{"formula": "Ni₂GeF₈", "sg": "C2/m, No. 12", "xc": "r²SCAN+U", "mean local plus induced spin moment per Ni atom [μB]": 2}
{"formula": "Ca₂YWO₆", "sg": "P2₁/c, No. 14", "xc": "r²SCAN+U", "mean local plus induced spin moment per W atom [μB]": 1}
{"formula": "EuHI", "sg": "P4/nmm, No. 129", "xc": "r²SCAN+U", "mean local plus induced spin moment per Eu atom [μB]": 6.98}
{"formula": "TlAg2OsCl8", "sg": "P-1", "xc": "r²SCAN+rVV10", "mean local plus induced spin moment per Os atom [μB]": 3}
{"formula": "Hf₂TiAgN", "sg": "P4/mmm, No. 123", "xc": "r²SCAN", "mean local plus induced spin moment per Ti atom [μB]": 0.82}
{"formula": "V(C₄O₄)F·2H₂O", "sg": "P2₁/c, No. 14", "xc": "r²SCAN+U+rVV10", "mean local plus induced spin moment per V atom [μB]": 2}
{"formula": "wolframite-type iron orthoniobate", "xc": "r²SCAN+U", "mean local plus induced spin moment per Fe atom [μB]": 5}
{"formula": "BaBiCr2O8", "sg": "C2/m", "xc": "r²SCAN", "mean local plus induced spin moment per Cr atom [μB]": 0.50}